DFT results

Pu4SO3F4 (I-42m) was studied in BEEF-vdW (remark: doubtful: it includes the strain energy of another functional's geometry), where its formation energy referenced to the P4/nmm phases of PuOF and PuSF equals 85.19 meV atom⁻¹.